crystal	space group	system	theory	result	measured
rhombohedral Au2Lu5Na3O10	#166	-	DFT-r2SCAN	density 8.86 g/cm3; E_hull (compound itself excluded from the hull) 39 meV atom⁻¹; cohesive energy (E_coh) 5.80 eV/atom	-
rhombohedral Al2PbGeO6	#148	-	r2SCAN+rVV10	density 6.04 g/cm3; E_hull (compound itself excluded from the hull) 66 meV atom⁻¹; cohesive energy (E_coh) 5.64 eV/atom	-
RbNa3Mg4F12	R32	-	DFT-r2SCAN	density 3.34 g/cm3; cohesive energy (E_coh) 4.56 eV/atom	-
hexagonal V2Zr3Ge3B	#193	-	DFT-r2SCAN	density 6.98 g/cm3; cohesive energy (E_coh) 5.70 eV/atom; density of states at the Fermi level 0.24 per eV per atom	-
Cs3CaF5	Immm	-	DFT-r2SCAN	density 4.28 g/cm3; E_hull (compound itself excluded from the hull) 19 meV atom⁻¹; cohesive energy (E_coh) 4.28 eV/atom	-
monoclinic NaTe2O6	#12	-	DFT-r2SCAN	density 4.47 g/cm3; E_hull (compound itself excluded from the hull) 57 meV atom⁻¹; cohesive energy (E_coh) 3.69 eV/atom	-
double perovskite NbScBa2O6	#225	-	DFT-r2SCAN	density 6.04 g/cm3; E_hull (compound itself excluded from the hull) -88 meV atom⁻¹; cohesive energy (E_coh) 6.58 eV/atom	-
orthorhombic InTlCl2	#51	-	r2SCAN+rVV10	density 5.61 g/cm3; cohesive energy (E_coh) 3.00 eV/atom	-
B1 calcium monosulfide	-	ε_[001] = -1%, uniaxial	DFT-PBEsol	density 2.702 g/cm3; average nearest-neighbor distance 2.788 Å; shortest Ca–X distance (X in the first shell) 2.788 Å; distance from calcium to the furthest atom in its first coordination sphere 2.820 Å; average transverse strain 0.145 %	unstrained CaS (oldhamite, Fm-3m): density = 2.58 g/cm³ (specific gravity)
tetragonal SnYb	#123	-	DFT-r2SCAN	density 9.18 g/cm3; E_hull (compound itself excluded from the hull) 13 meV atom⁻¹; cohesive energy (E_coh) 3.37 eV/atom; density of states at the Fermi level 0.61 per eV per atom	-
tetragonal PdCo	#123	-	DFT-r2SCAN	density 10.46 g/cm3; cohesive energy (E_coh) 4.35 eV/atom; density of states at the Fermi level 0.71 per eV per atom	-
hexagonal lanthanum(III) fluoride (LaF3)	#194	-	DFT-PBEsol	density 6.05 g/cm3	LaF3 (P-3c1): density = 5.94 g/cm³ (given as specific gravity)